## Cr2LiNaF6 (Pc)
r2SCAN results
unit cell volume: 246.4 Å³
number of formula units Z: 2
volume per atom: 12.32 Å³

## Fe6MgSc12 (Im-3)
r2SCAN results
unit cell volume (Z = 2): 765.7 Å³
volume per atom: 20.15 Å³